First-principles data

crystal  symmetry  system  theory  remark  result
beta-Si$_3$N$_4$  -  $\mathrm{P_{Si}}$ center  r²SCAN with HSE06 band edges  -  zero-phonon line energy E$_{ZPL}$ for capture of a hole by the defect with charge -3 4.82 eV; Franck–Condon shift for hole capture at charge -3 1.25 eV; average phonon energy ⟨ħω⟩ for hole trapping at a defect of charge -3 72 meV; ΔE$_b$ (classical, nonradiative hole capture, q = -3) 2.54 eV; vertical emission energy for radiative hole capture by the -3 state 3.57 eV; PL band width W(300 K) for hole capture by the -3 state 0.75 eV
antipolar orthorhombic ZrO$_2$  -  $\mathrm{Cr_{Zr}}$ center  r²SCAN with HSE06 band edges  -  ZPL of the conduction-band-to-defect transition (initial charge state 0) 3.24 eV; Franck–Condon relaxation energy on electron trapping by the 0 charge state 1.17 eV; average phonon energy ⟨ħω⟩ for electron trapping at a defect of charge 0 61 meV; Huang–Rhys factor S (lower bound, electron capture, q = 0) 19.3; classical barrier for nonradiative electron capture in the 0 charge state 0.91 eV; luminescence band maximum for radiative capture of an electron by the defect with charge 0 2.07 eV
ordered ZnSe$_{0.5}$S$_{0.5}$  R3m  $\mathrm{Se_{Zn}}$ center, Wyckoff position 3a (0, 0, 0)  r²SCAN with HSE06 band edges  further charges may be stable  zero-phonon line energy E$_{ZPL}$ for capture of a hole by the defect with charge -2 1.78 eV; Franck–Condon shift for hole capture at charge -2 0.64 eV; average phonon energy ⟨ħω⟩ for hole trapping at a defect of charge -2 17 meV; Huang–Rhys factor (lower bound) for hole capture in the -2 charge state 37.8; ΔE$_b$ (classical, nonradiative hole capture, q = -2) 0.51 eV; vertical emission energy for radiative hole capture by the -2 state 1.14 eV
ordered SrSe$_{0.75}$S$_{0.25}$  R-3m  $\mathrm{Cr_{Sr}}$ center, 6c (0, 0, 0.13)  r²SCAN+rVV10 with HSE06 band edges  -  ZPL of the conduction-band-to-defect transition (initial charge state +1) 1.75 eV; average phonon energy ⟨ħω⟩ for electron trapping at a defect of charge +1 21 meV
LiInSe2  Pna21  F on Se's site, site 4a at 0.08 0.12 0.37  r²SCAN+rVV10 with HSE06 band edges  -  zero-phonon line energy E$_{ZPL}$ for capture of a hole by the defect with charge -1 1.41 eV; Franck–Condon shift for hole capture at charge -1 0.77 eV; average phonon energy ⟨ħω⟩ for hole trapping at a defect of charge -1 16 meV; Huang–Rhys factor (lower bound) for hole capture in the -1 charge state 47.5; ΔE$_b$ (classical, nonradiative hole capture, q = -1) 0.14 eV; vertical emission energy for radiative hole capture by the -1 state 0.64 eV
ordered Zr$_{0.75}$Ti$_{0.25}$O$_2$  I-42m  $\mathrm{V_{O}}$ center, 8i site at (0.21, 0.21, 0.16)  r²SCAN with HSE06 band edges  further charges may be stable  zero-phonon line energy E$_{ZPL}$ for capture of a hole by the defect with charge 0 4.04 eV; average phonon energy ⟨ħω⟩ for hole trapping at a defect of charge 0 51 meV; vertical emission energy for radiative hole capture by the 0 state 3.03 eV
cubic Sc2O3  Ia-3  interstitial Na  r²SCAN with HSE06 band edges  further charges may be stable  zero-phonon line energy E$_{ZPL}$ for capture of a hole by the defect with charge 0 4.92 eV; Franck–Condon shift for hole capture at charge 0 1.08 eV; average phonon energy ⟨ħω⟩ for hole trapping at a defect of charge 0 60 meV; Huang–Rhys factor (lower bound) for hole capture in the 0 charge state 17.8; ΔE$_b$ (classical, nonradiative hole capture, q = 0) 3.43 eV; vertical emission energy for radiative hole capture by the 0 state 3.84 eV
ordered Mg$_{0.5}$Hg$_{0.5}$Te  I-42d  $\mathrm{F_{Te}}$ center  r²SCAN+rVV10 with HSE06 band edges  -  zero-phonon line energy E$_{ZPL}$ for capture of a hole by the defect with charge -3 1.35 eV; Franck–Condon shift for hole capture at charge -3 0.37 eV; average phonon energy ⟨ħω⟩ for hole trapping at a defect of charge -3 13 meV; ΔE$_b$ (classical, nonradiative hole capture, q = -3) 0.66 eV; vertical emission energy for radiative hole capture by the -3 state 0.98 eV; PL band width W(300 K) for hole capture by the -3 state 0.33 eV